DFT results

C14H14N8S4 (space group #14) by r2SCAN+rVV10 shifted to the HSE06 gap → n_b(589 nm) 1.95, n (λ = 589 nm, E at 51° to a) 1.95, principal refractive index at 589 nm (axis inclined 36° to c) 2.09
Ba4TiN4 (space group #2), silicon on the nitrogen site, 2i position, fractional coordinates 0.08, 0.64, 0.14 by HSE (remark: further charges may be stable) → (2+/1+) charge transition level above the VBM 0.66 eV, (2+/1+) charge transition level below the CBM 1.01 eV, (1+/1-) charge transition level above the VBM 0.84 eV, (1+/1-) charge transition level below the CBM 0.84 eV
Nb3InB2 (space group #194) by r²SCAN → interband ε_2 at 0.5 eV 49, interband ε_2 at 0.75 eV 33, interband ε_2 at 1 eV 23, interband ε_2 at 1.25 eV 24, interband ε_2 at 1.5 eV 28, interband ε_2 at 2 eV 18
ScCoNiP2 (space group #119) by r²SCAN → unscreened Drude plasma frequency ħω_p 2.12 eV, lowest unscreened intraband plasma energy over electric-field directions 1.82 eV, energy of the lowest-lying plasmon 19.66 eV, −ε_1/ε_2 at 633 nm 0.03, solar absorptance of an opaque sample 44 %, VLT (10 nm film) 26 %